First-principles data

Mg3MoAs4 in Pmn21 / HSE06 / unit cell volume (16 atoms) 416.9 Å³ / volume per atom 26.06 Å³
triclinic Ba8Rh2AsP in No. 2 / PET-OMat-S (machine-learned potential) / volume of the conventional unit cell 580.3 Å³ / number of formula units Z 1
cubic ytterbium silver antimonide (YbAgSb) in No. 216 / PET-OMat-S (machine-learned potential) / unit cell volume (12 atoms) 302.1 Å³
monoclinic potassium barium cadmium telluride (K2BaCd2Te4) in No. 12 / PBEsol / cell volume (18 atoms) 677.5 Å³ / volume per atom 37.64 Å³
cubic intermetallic Zr3Cd in No. 221 / PBEsol / volume of the conventional unit cell (Z = 1) 84.27 Å³
MgV4O10 in Amm2 / r2SCAN+U / unit cell volume 404.7 Å³ / number of formula units Z 2
Na2ZnGeTe4 in I-4 / PET-OMat-S (machine-learned potential) / cell volume (16 atoms) 560.2 Å³
rhombohedral GaAlNAs in No. 160 / PBE / unit cell volume (hexagonal axes, 12 atoms) 198.6 Å³ / volume per atom 16.55 Å³
Hf2SnN MAX phase / r2SCAN / conventional cell volume (8 atoms) 132.8 Å³
tetragonal intermetallic La2Pd4AgGa3 in No. 115 / r2SCAN / unit-cell volume (Z = 1) 199.1 Å³
Nb in Fm-3m / LDA / conventional cell volume (4 atoms) 70.91 Å³
Pd4InSb12 in Im-3 / r2SCAN / cell volume V 870.1 Å³ / number of atoms in the cell 34